DFT results

trigonal O₆SbScTi (space group #163), Ti_Sb center by r²SCAN with HSE06 band edges => emission bandwidth at 300 K for electron capture by a center of charge 0 0.68 eV
monoclinic C₃Ti₂W₂ (space group #12) by HSE06 hybrid DFT => formation energy from the elements -0.62 eV/atom
Ba2NiPuO6 (space group Fm-3m) by r²SCAN+U => magnetic moment at the Ni site 1.62 μ_B, magnetic moment at the Pu site 2.23 μ_B, magnetic moment at the O site -0.05 μ_B
monoclinic Hf₃P₂S₃ (space group #12) by r²SCAN+rVV10 => density 7.87 g/cm3, energy relative to the most stable decomposition products 53 meV atom⁻¹, cohesive energy 6.08 eV/atom, DOS at EF 0.36 per eV per atom
orthorhombic Ag₂MgSeSnTe₃ (space group #40) by PET-OMat-S (machine-learned potential) => formation energy from the elements -0.37 eV/atom
monoclinic BiCaFO₂ (space group #11) by r2SCAN meta-GGA => calculated smallest direct gap including spin–orbit coupling (SOC) 3.32 eV
P4/mmm TaRu (101) on top of Fm-3m KF (100), fit 2 by r²SCAN+rVV10 (remark: this method failed a lab check: work of separation) => interfacial work of separation 0.831 J/m²
monoclinic CuO₇P₂Pd (space group #15) by HSE06 hybrid DFT => calculated band gap Eg 3.16 eV
cubic AuPdScZn (space group #216) by r2SCAN meta-GGA => mean Bader effective charge QB of Sc 1.67 e, mean Bader effective charge QB of Pd -0.83 e, mean Bader effective charge QB of Au -1.15 e, mean Bader effective charge QB of Zn 0.31 e
hexagonal Hf₂Pd₃Pt₃ (space group #194) by GGA-PBEsol => density of states N(E) averaged over approximately EF ± 0.4 eV 0.171 states/eV per atom
monoclinic As₄NiPd₅ (space group #12) by r2SCAN meta-GGA => electric field gradient Vzz at Ni 0.72 ×10²¹ V/m², asymmetry parameter η of the Ni EFG tensor 0.39, Ni NQCC (absolute value) 2.80 MHz, max. NQR freq. (Ni) 1.44 MHz
hexagonal ordered InTe₀.₅Se₀.₅ (space group #187) by perturbation theory (r²SCAN) => electronic dielectric constant supplied to AMSET 8.4